Calculated properties

Q: What does r2SCAN+SOC give for a neutral silver-on-palladium antisite defect in AgPdZr in P6$_3$/mmc (36-atom cell, chemical potentials of the pure elements) (remark: doubtful: it includes the strain energy of another functional's geometry)?
A: The formation energy is 1.42 eV.

Task: estimate the DFT (r2SCAN) result for a neutral lithium vacancy defect in Ca$_3$LiO$_6$Os in R-3c (Li-rich chemical potentials).
Answer: formation energy 3.17 eV

Task: estimate the DFT (r2SCAN) result for a neutral P vacancy in AgPS3 in C2/m (P-rich).
Answer: formation energy 2.01 eV

Q: What does MS-B86bl give for a neutral phosphorus-on-arsenic antisite defect (site 2 of 3) in As$_3$Ga$_7$P$_3$Sb in Cm (42-atom cell, chemical potentials of the pure elements) (remark: doubtful: it includes the strain energy of another functional's geometry)?
A: The formation energy is -0.13 eV.